Computed values

Crystal  Symmetry  Functional  Result
Ba2CuO2Br  R-3m  DFT (PBEsol)  volume of the unit cell (hexagonal axes) 454.6 Å³; number of formula units Z 3
cubic SnBaO$_{3}$  Pm$\bar{3}$m  r2SCAN+D3  unit cell volume (Z = 1) 69.90 Å³
AlB2-type TiB$_{2}$  -  r2SCAN meta-GGA  unit cell volume 25.57 Å³; number of atoms in the cell 3
AlNi  P2$_{1}$3  r2SCAN meta-GGA  volume of the unit cell 95.96 Å³; number of atoms in the cell 8; volume per atom 11.99 Å³
Ta2Pd3  I4/mmm  DFT (PBEsol)  unit cell volume 155.6 Å³; number of formula units Z 2; volume per atom 15.56 Å³
PdCoMn$_{4}$Ta$_{6}$  I4/mmm  r2SCAN meta-GGA  cell volume (24 atoms) 351.2 Å³
Mg2TaN3  C2/m  HSE06 hybrid DFT  volume of the unit cell 248.4 Å³; number of formula units Z 4
Ga$_{2}$Ag$_{2}$GeO$_{6}$  C2/m  SCAN  unit cell volume 278.0 Å³; number of formula units Z 2
WLuMgCaO$_{6}$  Cm  DFT (PBEsol)  unit-cell volume 241.6 Å³; number of atoms in the cell 20
LiVF3  Fdd2  r2SCAN+rVV10  unit-cell volume (80 atoms) 874.4 Å³
Pt6AuBi  Fm-3m  r2SCAN meta-GGA  volume of the unit cell 532.3 Å³; number of atoms in the cell 32; volume per atom 16.63 Å³
PbGeSe3  P2/m  rev-vdW-DF2  conventional cell volume (10 atoms) 252.0 Å³
Sn$_{2}$LaLi  Cmcm  r2SCAN meta-GGA  cell volume 404.9 Å³; number of atoms in the cell 16; volume per atom 25.31 Å³
ZnCdCs$_{4}$O$_{4}$  I222  r2SCAN meta-GGA  unit cell volume 465.2 Å³; number of atoms in the cell 20
Zn$_{5}$CuTe$_{6}$  P3m1  PET-OMat-S (machine-learned potential)  unit-cell volume (Z = 1) 346.6 Å³
CrB-type VB  Cmcm  DFT (PBEsol)  volume of the conventional unit cell 70.82 Å³; number of formula units Z 4